DFT results

## (001) matlockite-type PrOCl surface, top layer Cl, then Pr
DFT (r2SCAN) results
Δz of surface Cl (positive away from the slab center): 0.07 Å

## (010) monoclinic SrVO3 surface (No. 11), top layer SrVO3, then SrVO3
r2SCAN+U results
Δz of surface Sr (positive away from the slab center): -0.04 Å
Δz of surface V (positive away from the slab center): -0.21 Å

## 2H-VS2 (P63/mmc), (0001) surface, ending in S over V
r2SCAN+rVV10 results
Δz of surface S (positive away from the slab center): 0.00 Å

## (100) tetragonal Y5Cu3 surface (No. 123), top layer a half layer of Y2Cu2, then Y3Cu
DFT (r2SCAN) results
Δz of surface Y (positive away from the slab center): -0.33 Å
Δz of surface Cu (positive away from the slab center): -0.32 Å

## Sr3SiO5 (P4/ncc), (001) surface, ending in half a plane of Sr over O
DFT (r2SCAN) results
Δz of surface Sr (positive away from the slab center): -0.32 Å

## (11-20) trigonal InAlVF6 surface (No. 149), top layer F, then F and F
r2SCAN+U results
Δz of surface F (positive away from the slab center): -0.21 Å

## (010) monoclinic Y2IrO6 surface (No. 14), top layer O, then O and Y
DFT (r2SCAN) results
Δz of surface O (positive away from the slab center): -0.10 Å

## (100) Heusler ThAu2In surface, top layer a half layer of Au, then ThIn
DFT (r2SCAN) results
Δz of surface Au (positive away from the slab center): -0.33 Å

## La2GaN3 (C2/c), (10-1) surface, ending in LaGa over LaN2
DFT (r2SCAN) results
Δz of surface La (positive away from the slab center): -0.37 Å
Δz of surface Ga (positive away from the slab center): -0.32 Å

## (101) tetragonal Mg3Ag4 surface (No. 139), top layer Ag, then Ag and Mg
DFT (r2SCAN) results
Δz of surface Ag (positive away from the slab center): -0.19 Å

## Ce4NS3Cl3 (Cmc21), (110) surface, ending in S over 2 Cl
DFT (r2SCAN) results
Δz of surface S (positive away from the slab center): -0.04 Å

## (011) orthorhombic Ta11Ru surface (No. 71), top layer a half layer of Ru, then Ta
DFT (r2SCAN) results
Δz of surface Ru (positive away from the slab center): -0.34 Å

## Fe2GeO5 (P-1), (011) surface, ending in O over O and Fe
r2SCAN+U results
Δz of surface O (positive away from the slab center): -0.12 Å

## (100) L21 Rh2CuSn surface, top layer a half layer of Rh, then CuSn
DFT (r2SCAN) results
Δz of surface Rh (positive away from the slab center): -0.28 Å

## (100) orthorhombic Sr3Pd3Zn surface (No. 63), top layer Sr3Pd3Zn, then Sr3Pd3Zn
DFT (r2SCAN) results
Δz of surface Zn (positive away from the slab center): -0.24 Å

## (100) orthorhombic BiCuO3 surface (No. 62), top layer Bi, then 2 O
DFT (r2SCAN) results
Δz of surface Bi (positive away from the slab center): -0.27 Å